When BaPdPtAu3 (P-6m2) is calculated with DFT-r2SCAN, the L* (CIELAB colour) is 76, the redness (a*) is 0.00, the b* is 1 and the C*ab is 1.
When As3 P1 S3 Sc8 (R-3m) is calculated with DFT-r2SCAN, the L* (CIELAB colour) is 61, the redness (a*) is 1, the b* is -6 and the C*ab is 6.
When Ba3SrZn4 (P4/mmm) is calculated with DFT-r2SCAN, the L* (CIELAB colour) is 82, the redness (a*) is -2, the b* is -5 and the C*ab is 5.